Within r2SCAN meta-GGA, GaPt₈Sr₃ (#160) is found to have a field gradient Vzz (Ga) of -6.20 ×10²¹ V/m², a field gradient's asymmetry (Ga) of 0.00, a quadrupole coupling size (Ga) of 25.6 MHz and a highest NQR line (Ga) of 12.8 MHz.
A neutral Mo-on-Nb antisite in NbMo5 (C2/m) (36-atom cell) was studied in r2SCAN meta-GGA, where its mean outward shift of the defect site's first shell of neighbours equals -0.021 Å and its largest shift of a host atom equals 0.023 Å.
Ag₃Ga₃Y (#11) was studied in r2SCAN meta-GGA, where its interband ε2 (3 eV) equals 14 and its interband ε2 (5 eV) equals 5.0.
The neutral point defect Alᵢ in AlCl₅Y₄ (#2) (30-atom cell, from the pure elements) was studied in SOGGA (remark: doubtful: it includes the strain energy of another functional's geometry), where its formation energy equals 0.89 eV.
Within r2SCAN meta-GGA, Al₇Au₃Ca (#167) is found to have a highest mode slope of 6.6 cm-1/GPa, a highest mode Gruneisen parameter of 1.90, a least Gruneisen parameter of modes from 50 cm-1 of 0.2 and a bulk modulus of 100 GPa.
A sheet of GaCl (C2/m) (1 layer) was studied in r2SCAN+D3(BJ), where its cleavage energy equals 0.18 J/m².
Within r2SCAN meta-GGA, Ga₄LaPd₃ (#123) is found to have a mean Bader charge (La) of 1.62 e, a mean Bader charge (Pd) of -0.98 e and a mean Bader charge (Ga) of 0.33 e.
Within r2SCAN+rVV10, a SiO₂(100) [P4₁2₁2]/ScAlN₂(110) [wurtzite (10-10)] stack is found to have a shortest distance across of 1.71 Å.
As₅La₃Sc (#193) was studied in r2SCAN meta-GGA, where its states at the Fermi level per eV per atom of its element (La 5d) equals 0.082, its states at the Fermi level per eV per atom of its element (La 4f) equals 0.058, its states at the Fermi level per eV per atom of its element (Sc 3d) equals 0.11, its states at the Fermi level per eV per atom of its element (As 4s) equals 0.009 and its states at the Fermi level per eV per atom of its element (As 4p) equals 0.34.
Ni₇O₁₂Sc (#204) was studied in N12, where its density of states within about 0.4 eV of the Fermi level equals 0.664 states/eV per atom and its largest spin moment on one atom equals 0.002 μB.
The point defect O_F in BaBiFMg (#129) was studied in r2SCAN+rVV10 with HSE06 band edges, where its transition level above valence band (0/-1) equals 0.05 eV and its transition level below conduction band (0/-1) equals 1.45 eV.
In₄IrRh₂ (#166) was studied in optB88-vdW (remark: doubtful: it includes the strain energy of another functional's geometry), where its formation energy equals -0.18 eV per atom.
Within HSE06 hybrid DFT, scandium antimonide (ScSb) (#194) is found to have a calculated band gap of 0.00 eV.
Within DFT (PBEsol), MgPb₂S₄Sn (#10) is found to have a formation energy of -0.72 eV per atom.
Within r2SCAN meta-GGA, CaGa₄PdRh₂ (#166) is found to have a nearest neighbours (Rh–Ga) of 2.54 Å, a nearest neighbours (Pd–Ga) of 2.61 Å and a nearest neighbours (Ca–Ga) of 3.06 Å.
Within r2SCAN meta-GGA, Au2PbP2 (Cmcm) is found to have a mean Bader charge (Au) of -0.30 e, a mean Bader charge (Pb) of 0.50 e and a mean Bader charge (P) of 0.05 e.
Within r2SCAN+DMFT at 600 K, paramagnetic, Gd2Mo2O7 (Fd-3m) is found to have a largest instantaneous local moment along one axis by DMFT of 2.15 μB, a paramagnet's largest lasting local moment along one axis by DMFT of 1.70 μB and a paramagnet's gap by DMFT of 0.0 eV.
The (110) surface of Y2CdGe2 (P4/mbm) (ending in half a plane of Cd over Y) was studied in r2SCAN meta-GGA, where its surface energy equals 1.22 J/m².
FePd₃Sc₄ (#123) was studied in r2SCAN meta-GGA, where its wavelength (dip in reflectance) equals 400 nm and its reflectance (dip in reflectance) equals 30 %.
Within r2SCAN+rVV10 shifted to the HSE06 gap, KAg3Te2 (C2/m) is found to have a refractive index at long wavelengths of 2.93, an electronic permittivity of 8.59, a refractive index at 589 nm of 3.23, a birefringence at long wavelengths of 0.273, a birefringence at 589 nm of 0.544 and an onset of direct absorption at 1 per μm of 1.21 eV.
Within r2SCAN+SOC, electrons in the conduction band of F₂H₅InN₂ (#14) is found to have a Seebeck coefficient at 300 K (doping 1e+18 per cm³) of -390 μV/K, a Seebeck coefficient at 300 K (doping 1e+19 per cm³) of -200 μV/K and a Seebeck coefficient at 300 K (doping 1e+20 per cm³) of -62 μV/K.
Within r2SCAN meta-GGA, ordered Ga₀.₅Al₀.₅BO₃(011̄2) (#148) (top layer half a layer of B₂O₂, then 2 O, from the bulk band edges) is found to have a surface electron affinity of 2.99 eV.
ordered SiTe₀.₅Se₀.₅ (#6) was studied in r2SCAN+rVV10 (remark: only rough, in a semimetal), where its ratio of the second-greatest to the greatest of the three principal plasma energies equals 0.79.
Within HSE06 hybrid DFT, the neutral point defect Ru_La in LaRu₂YZn (#44) (30-atom cell) is found to have a density of states within about 0.4 eV of the Fermi level of 0.514 states/eV per atom.